We ran r2SCAN+rVV10 on tetragonal Rb2ZrIBr5 (space group I4mm, #107) and found that its energy above hull (E_hull) is 8 meV per atom, its atomization energy per atom is 3.61 eV per atom, its calculated density is 4.18 g/cc and its formation enthalpy with spin-orbit coupling is -1.771 eV per atom. We ran r2SCAN+rVV10 on tetragonal Ti5Si4 (001) with an antiperovskite Ti3InN (100) overlayer and found that its work of separation (WoS) is 3.46 J m⁻², its minimum atom–atom distance between film and substrate is 1.88 Å and its contact potential is -0.72 eV. We ran rev-vdW-DF2 on Ba4AsI5 (space group C2/m) and found that its formation enthalpy is -1.94 eV per atom. We ran r2SCAN+rVV10 on tetragonal BaCu2O2 (100) with a hexagonal ZnO (11-20) overlayer and found that its work of separation (WoS) is 1.61 J m⁻², its minimum atom–atom distance between film and substrate is 1.84 Å and its dipole-induced potential shift at the interface is 1.86 eV. We ran r2SCAN+rVV10 on trigonal Ge2Sb2Te5 (0001) with an orthorhombic SrV2O6 (100) overlayer and found that its work of separation (WoS) is 0.193 J m⁻², its minimum atom–atom distance between film and substrate is 2.90 Å and its dipole-induced potential shift at the interface is 1.58 eV. When rhombohedral Ta2CSe2 (space group R-3m, #166) is calculated with r2SCAN+rVV10, the Ta 5d PDOS at EF (states/eV/Ta atom) is 0.27, the C 2p PDOS at EF (states/eV/C atom) is 0.056 and the Se 4p PDOS at EF (states/eV/Se atom) is 0.12. When monoclinic Cr3(PO4)2 (space group P21/c, #14) is calculated with r2SCAN+U, the computed minimum vertical gap between the valence and conduction bands is 2.16 eV. When cubic TiNiPtAl (space group F-43m, #216) is calculated with SevenNet-0 (machine-learned potential) (remark: doubtful: it relaxed to a cell whose proportions differ from the given one's by over 8%), the formation enthalpy is -0.88 eV per atom. When Rb2TlVI6 (space group R-3) is calculated with r2SCAN+U+rVV10, the magnetization M is 0.00 μB per atom. We ran r2SCAN+rVV10 on tetragonal Ca4LaTe5 (space group I4/mmm, #139) and found that its plasma energy ħω_p is 2.19 eV, its root mean square (RMS) electron velocity on the Fermi surface is 5.60 ×10⁵ m/s, its ρλ is 59.8 ×10⁻¹⁶ Ω m², its min. plasma freq. is 0.70 eV, its maximum plasma frequency is 2.64 eV and its ρλ product along the best axis is 42.0 ×10⁻¹⁶ Ω m². We ran HSE06 on LiBa5Nb4O15 (space group R-3m) and found that its computed band gap in one spin channel is 4.04 eV. When tetragonal LaBiSe (space group I4/mmm, #139) is calculated with r2SCAN+rVV10, the Bi-site Vzz is -92.2 ×10²¹ V/m², the Bi quadrupolar asymmetry parameter ηQ is 0.19, the magnitude of CQ(Bi) is 941 MHz, the highest Bi NQR frequency is 156 MHz, the Se-site Vzz is -6.29 ×10²¹ V/m² and the Se quadrupolar asymmetry parameter ηQ is 0.00.